First-principles data

compound, space group, system, functional, remark, result
rock-salt barium telluride, Fm-3m, at a temperature of 600 K, r²SCAN+rVV10, -, lattice thermal conductivity 4.1 W/(m K); isotopically pure lattice thermal conductivity 4.1 W/(m K); lattice thermal conductivity in 100 nm grains 3.2 W/(m K); lattice thermal diffusivity 4.3 mm²/s; isochoric heat capacity 0.96 MJ/(m³ K); heat capacity weighted anharmonic linewidth percent of frequency 2.4
NiMnI4, R-3m, -, r²SCAN+U+rVV10, -, Curie Weiss temperature 1.2 K
HgSn3Te3Se, Amm2, -, DFT (r2SCAN), -, volume 31.5 Å³/atom
intermetallic Mn2Pt5Ga, Pbam, -, DFT (r2SCAN), -, magnetic moment 0.00 μB/atom
InNi2SbO6, R3, -, r²SCAN+U, -, mean Bader basin volume (Ni) 9.0 Å³; mean Bader basin volume (In) 11.6 Å³; mean Bader basin volume (Sb) 9.3 Å³; mean Bader basin volume (O) 12.0 Å³
SrRh2, Fd-3m, -, DFT (r2SCAN), -, states at the Fermi level per eV per atom of its element (Sr 4d) 0.14; states at the Fermi level per eV per atom of its element (Rh 4d) 1.03
6H-silicon carbide, -, -, GFN1-xTB (tight binding), -, lowest optical phonon at the zone centre (negative if imaginary) 123.2 cm⁻¹
TbAl3 (terbium trialuminide), R-3m, -, DFT (r2SCAN), -, unscreened plasma energy of free electrons 4.21 eV; least unscreened plasma energy over polarisations 4.12 eV; lowest plasmon 14.92 eV; sunlight absorbed by an opaque piece 39 %; daylight through a 10 nm film 15 %; width of hyperbolic range 0.00 eV
La3Pd12Sn, P4/mmm, -, DFT (r2SCAN), -, "electrons per atom (filled shells, La 5d) 2.2; band centre from the Fermi level (filled shells, La 5d) -2.98 eV; electrons per atom (filled shells, La 4f) 0.3; band centre from the Fermi level (filled shells, La 4f) -2.48 eV; electrons per atom (filled shells, Pd 4d) 9.3; band centre from the Fermi level (filled shells, Pd 4d) -2.75 eV"
NbSe2S, P2_1/m, -, r²SCAN+rVV10, -, plasma frequency 4.78 eV; rms Fermi velocity 7.78 ×10⁵ m/s; resistivity times mean free path 19.6 ×10⁻¹⁶ Ω m²; lowest plasma frequency 1.65 eV; highest plasma frequency 7.28 eV; resistivity times mean free path along best axis 11.3 ×10⁻¹⁶ Ω m²
Hf/InAlP2(110) Schottky contact, -, -, r²SCAN with HSE06 band edges, this method failed a lab check: a barrier's change between two contacts on one III–V crystal; this method failed a lab check: a barrier's change between two nitrides or other such compounds on Si or Ge, electron barrier 0.90 eV; hole barrier 1.33 eV
intermetallic Sc4Co2RuGa, R-3m, -, r²SCAN+SOC, -, "orbital moments (spins along [0.50 1 0.20], Co) 0.052 μB; orbital moments (spins along a, Co) 0.052 μB; orbital moments (spins along a, Ru) 0.002 μB"